(112) orthorhombic intermetallic TaMo3 surface (Imma) by r2SCAN meta-GGA -> WF 4.35 eV